{"formula": "ZrNbAs", "sg": "I4/mmm, tetragonal", "xc": "PET-OMAD-S (machine-learned potential)", "unit cell volume (Z = 4) [Å³]": 215.3}
{"formula": "RbCsMgBr4", "sg": "I4mm, tetragonal", "xc": "DFT-r2SCAN", "unit cell volume (14 atoms) [Å³]": 501.4}